DFT results

formula, symmetry, case, theory, remark, result
alpha-NaVO3, C2/c, electrons, r2SCAN with spin–orbit coupling, "The electrons are so heavy that they may hop rather than move in bands, which the calculation assumes", Seebeck coefficient at 300 K (doping 1e+18 per cm³) -860 μV/K; Seebeck coefficient at 300 K (doping 1e+19 per cm³) -661 μV/K; Seebeck coefficient at 300 K (doping 1e+20 per cm³) -463 μV/K; Seebeck coefficient at 300 K (doping 1e+21 per cm³) -264 μV/K
intermetallic TiMo₅, Cmmm, lattice fixed to that of VMo₅, HSE03, -, lowest optical phonon at the zone centre (negative if imaginary) 205.8 cm⁻¹
podlesnoite (BaCa₂(CO₃)₂F₂), -, "vacancy on the F sublattice (V(F)), defect formation energy minimized over growth conditions", r2SCAN with HSE06 band edges, further charges may be stable, formation energy with Fermi level at valence band top (charge +1) -2.90 eV; formation energy with Fermi level at valence band top (charge 0) 2.34 eV; formation energy with Fermi level at valence band top (charge -1) 8.90 eV
Ir1 Na4 O6 Sb1, C2, -, r²SCAN, -, mean Bader basin volume (Na) 7.6 Å³; mean Bader basin volume (Ir) 14.5 Å³; mean Bader basin volume (Sb) 9.6 Å³; mean Bader basin volume (O) 13.8 Å³